First-principles data

At the r²SCAN level, tungsten digermanide (Pnma, #62) shows an unscreened plasma frequency of 1.6 eV, a v_F,rms of 0.38 ×10⁶ m/s, a D(E_F) including both spins of 0.11 per eV per atom, a λ of 0.08, a λ_tr of 0.09 and a λ_tr-weighted median phonon energy of 23 meV.
At the HSE06 level, Cu2NiPt (P4/mmm, #123) (on the lattice of Cu2NiCo) (remark: doubtful) shows a lowest zone-center optical phonon frequency (negative if imaginary) of 104.6 cm⁻¹.
According to r²SCAN, Rh5Ga3 (Cmmm, #65) has a N(E_F) of 0.55 per eV per atom.
According to HSE06, Li3BiO4 (I-43m) (on the lattice of Li3NbO4) has a computed bandgap energy of 3.20 eV.
According to PBEsol, ZnGa2SnAs4 (I-42m, #121) has a shear modulus (VRH average) of 37.20 GPa, an aggregate Young's modulus Y (VRH) of 93.65 GPa, a C11 of 98.04 GPa, a C12 of 48.28 GPa, a C13 of 47.48 GPa and a C33 of 99.46 GPa.
At the r²SCAN level, La5Ga2Al (I4/mcm, #140) shows an orbital-resolved DOS at E_F for La 5d (eV⁻¹ per La atom) of 1.15, an orbital-resolved DOS at E_F for La 4f (eV⁻¹ per La atom) of 0.10, an orbital-resolved DOS at E_F for Ga 4s (eV⁻¹ per Ga atom) of 0.032, an orbital-resolved DOS at E_F for Ga 4p (eV⁻¹ per Ga atom) of 0.44 and an orbital-resolved DOS at E_F for Al 3p (eV⁻¹ per Al atom) of 0.31.
According to HSE06, barium hexafluoropalladate (R-3, #148) has a computed bandgap energy of 4.47 eV.
According to r²SCAN+rVV10, P63/mmc K3P(10-10) on Fm-3m CaF2(111) has a work per unit area to separate the interface into two free surfaces of 0.16 J/m², a shortest interatomic distance across the interface of 2.53 Å and an interface dipole (ID) of -0.19 eV.
According to r²SCAN, Zr5TiIn3 (P63/mcm) has a net magnetization of 0.00 μ_B/atom.
According to r²SCAN+rVV10, Au(111) on ZrSiO4(100) (zircon structure) (remark: this method failed a lab check: a work of adhesion's change between two substrates) has a reversible work per unit area to separate the interface into two free surfaces of 0.61 J/m², a work of adhesion W_ad (at most 2γ_metal) of 0.61 J/m² and a contact angle θ of 120 °.
According to r²SCAN+rVV10, 1L-α-In2Se3 (octahedral In down) supported on VTe2 has an unrelaxed work of adhesion of 0.267 J/m², an interlayer spacing at the contact of 3.56 Å, a work function Φ of the contact of 4.83 eV and a change in E_vac after adding the 2D layer of -0.876 eV.
At the r²SCAN level, Ni7Pt (Fm-3m, #225) shows an imaginary part of the dielectric constant due to interband transitions at 3 eV of 9.7 and an imaginary part of the dielectric constant due to interband transitions at 5 eV of 5.0.
At the r²SCAN level, Ba3Au4Ge2 (C2/m) shows a CIELAB lightness L* of 79, a CIE 1976 a* coordinate of -5, a b* of 17 and a C*_ab of 17.
According to HISS, the AuGaS2(010) surface (Cc, #9) (8.4 Å film) has a surface electron affinity of 3.70 eV.
At the r²SCAN level, Hf7Ti2Tl6 (P-3c1) shows a ρ of 12.18 g/cm3, a cohesion energy of 4.28 eV atom⁻¹ and a total density of states (TDOS) at E_F of 0.793 per eV per atom.
At the r²SCAN shifted to the HSE06 gap level, A-type lutetium oxide shows a refractive index n (λ → ∞) of 2.02, a high-frequency dielectric constant of 4.10, a 589 nm refractive index of 2.06, a Δn (long-wavelength limit) of 0.042, a birefringence at 589 nm of 0.042 and an Abbe coefficient of 47. In experiments on Lu2O3 (Ia-3), the refractive index is 1.93 (ceramic, at 532 nm) and the electronic permittivity is 4.